Calculated properties

At the HSE06 level, Ga3AlNBi3 (Pmm2) shows a mean atomic volume of 25.1 A^3/atom. According to r²SCAN, In2AgIr2La5 (P4/mbm, #127) has an interband ε2 at 3 eV of 13 and an interband ε2 at 5 eV of 6.8.